Simulation summary

DFT-PBEsol gives FeAl2 in Fddd, No. 70 a cell volume V (Z = 8) of 301.5 Å³ and a volume per atom of 12.56 Å³. MACE-MPA-0 (machine-learned potential) gives ZrGe2O6 in C222, No. 21 a unit cell volume of 358.2 Å³ and a number of formula units Z of 2. SevenNet-0 (machine-learned potential) gives MnZrO3 in R3c, No. 161 a cell volume (hexagonal axes) of 380.9 Å³ and a number of atoms in the cell of 30. r2SCAN+rVV10 gives C16H10F2N2 in P21/c a cell volume of 562.2 Å³ and a number of formula units Z of 2. DFT (r2SCAN) gives hafnium(IV) selenide (HfSe2) in P21/c, No. 14 a unit cell volume of 279.8 Å³ and a number of atoms in the cell of 12. DFT-PBE gives Lu2Ni3Si5 in Ibam, No. 72 a cell volume of 585.2 Å³, a number of atoms in the cell of 40 and a volume per atom of 14.63 Å³. LAK predicts that Mn3Ni in Pm-3m, No. 221 (remark: doubtful: a missing or small moment may come from starting with too little spin, or none) has a volume of the conventional unit cell of 43.15 Å³, a number of atoms in the cell of 4 and a volume per atom of 10.79 Å³. r2SCAN+rVV10+SOC gives Ti3C2N in I4/mmm, No. 139 a conventional cell volume of 118.2 Å³ and a number of atoms in the cell of 12. DFT-PBEsol gives HfRu2Cd in P4/mmm, No. 123 a unit cell volume of 64.25 Å³, a number of atoms in the cell of 4 and a volume per atom of 16.06 Å³. SevenNet-l3i5+D3(BJ) (machine-learned potential) predicts that In2Al2As3Sb in Cm, No. 8 has a cell volume V of 432.3 Å³ and a number of atoms in the cell of 16. DFT (LDA) gives In2SiS in R-3m, No. 166 a conventional cell volume (hexagonal axes, 12 atoms) of 250.6 Å³. DFT-PBEsol gives PdMn7 in Fm-3m, No. 225 a volume of the conventional unit cell (Z = 4) of 351.5 Å³ and a volume per atom of 10.98 Å³. HSEsol gives PbRuO3 in P21/m, No. 11 a volume of the unit cell (10 atoms) of 129.1 Å³. r2SCAN+D3(BJ)-ATM predicts that Ca2MgSe3 in Immm, No. 71 has a volume of the conventional unit cell of 286.9 Å³, a number of formula units Z of 2 and a volume per atom of 23.91 Å³. DFT-PBEsol gives Rb2GeSeTe in P21/m, No. 11 a unit-cell volume of 383.3 Å³, a number of formula units Z of 2 and a volume per atom of 38.33 Å³. TPSS predicts that MgAs2O6 in P-31m, No. 162 has a volume of the unit cell (9 atoms) of 92.52 Å³. PET-OMat-S (machine-learned potential) gives Fe4Co3Ni in Im-3m, No. 229 a unit-cell volume (16 atoms) of 183.6 Å³. DFT-PBE predicts that Ti3Cr9Si4 in Pm, No. 6 has a unit-cell volume of 197.4 Å³, a number of atoms in the cell of 16 and a volume per atom of 12.34 Å³. DFT (LDA) predicts that Cd2SnHgS2Te2 in Cm has a cell volume V of 472.4 Å³ and a number of atoms in the cell of 16. MACE-MPA-0 (machine-learned potential) predicts that NiNaF3 in Pm-3m, No. 221 has a conventional cell volume of 63.84 Å³ and a number of atoms in the cell of 5. MACE-MPA-0 (machine-learned potential) predicts that β-MoSi2 in P6222 has a cell volume V of 121.2 Å³ and a number of formula units Z of 3. PET-MAD-S 1.6+D3(BJ) (machine-learned potential) predicts that zinc-blende SnSi has a conventional cell volume of 216.2 Å³ and a number of formula units Z of 4. DFT (r2SCAN) predicts that Na3VO4 in I-42m has a conventional cell volume of 234.2 Å³ and a number of atoms in the cell of 16. DFT (r2SCAN) predicts that LaIn3 in I4/mmm has a cell volume V (8 atoms) of 222.1 Å³ and a volume per atom of 27.77 Å³.